Simulation summary

TASK predicts that PdSe2Br6 (space group P-1, #2) (at 1 GPa) has a computed smallest direct gap of 1.546 eV.
ωB97X gives C22Br14 (space group C2/m) a computed smallest direct gap of 6.904 eV.
PBE0-1/3 predicts that Li4AgI5 (space group R3m) has a computed smallest direct gap of 5.010 eV.
r²SCAN gives CsKMgPb (space group Ama2, #40) a computed smallest direct gap of 0.405 eV.
PBEsol+D3(BJ) gives MgBe2SeS2 (space group Cc, #9) (+2.4% uniaxial strain along [001]) a computed smallest direct gap of 3.123 eV.
r2SCANh gives CdS (space group R3m, #160) (at 3 GPa) a computed smallest direct gap of 2.296 eV. Experiment gives CdS (greenockite, P63mc) at ambient pressure a band gap of 2.4 eV.
HSE06 predicts that RuGa2 (space group Fddd) (at 9 GPa) has a computed smallest direct gap of 1.639 eV.
LDA gives MgGa2GeN4 (space group I-42m, #121) a computed smallest direct gap of 2.320 eV.